Computed values

- Sc-Pd-Cu-Zn compound ScPdCuZn in F-43m: mBEEF D(E) averaged from about 0.2 eV below to about 0.2 eV above E_F 0.487 states/eV per atom, average Fermi velocity 6.542 10⁵ m/s
- C8H15N3O2S in P-1: r2SCAN+rVV10 effective mass of electrons 4.20 m_0
- yttrium manganese oxide YMn2O5 in Pbam: r2SCAN+U mass density 5.28 g/cc, energy relative to competing phases -46 meV atom⁻¹
- Ce4O3Cl4 in Pmm2: r2SCAN+U number of electrons in occupied 5d states per Ce atom 1.4, normalized first moment of the occupied Ce 5d projected density of states about the VBM -4.58 eV, number of electrons in occupied 4f states per Ce atom 1.2, normalized first moment of the occupied Ce 4f projected density of states about the VBM -1.36 eV, number of electrons in occupied 2p states per O atom 4.7, normalized first moment of the occupied O 2p projected density of states about the VBM -5.09 eV
- Gd2CN2O2 in P-3m1, ε_biax = +0.8% in the (0001) plane: vdW-DF2 magnetic moment per atom 2.00 μB per atom
- Ta4AlC3 MAX phase: DFT (r2SCAN) absorption cross section per unit volume of a small sphere in water from 400 to 700 nm 15 μm²/μm³, absorption cross section per unit volume of a small sphere in water from 700 to 1350 nm 4.8 μm²/μm³
- Ba3PbBr8 in I4/mmm: r2SCAN+rVV10 normalized first moment of the occupied Br 4p projected density of states about the VBM -1.14 eV
- Nb3MnP4 in P-6m2: r2SCAN+rVV10 mass density 6.15 g/cc, energy relative to competing phases 12 meV atom⁻¹, cohesive energy (E_coh) 5.73 eV atom⁻¹, electronic DOS g(E_F) 0.23 per eV per atom
- silver copper hafnium selenide AgCuHfSe3 in Cmcm: r2SCAN shifted to the HSE06 gap static index of refraction (electronic only) 3.33, ε_∞ 11.1, refractive index at 589 nm 4.06, double refraction at long wavelengths 0.355, 589 nm birefringence 1.000, direct optical absorption onset E_onset at 1 μm⁻¹ 1.11 eV
- ruthenium indium silicide Ru5InSi4 in P4/mmm: DFT (r2SCAN) lightness in the CIE L*a*b* color space 72, CIELAB a* (+ red, − green) 0.00, CIE 1976 b* coordinate 3, metric chroma C*_ab 3
- Sc-In compound ScIn in P4/mmm: DFT (r2SCAN) magnetic moment per atom 0.00 μB per atom
- VCu4Zn5 in P4/mmm: DFT (r2SCAN) nearest-neighbour bond length d(Cu–Zn) 2.56 Å, nearest-neighbour V–V distance 2.68 Å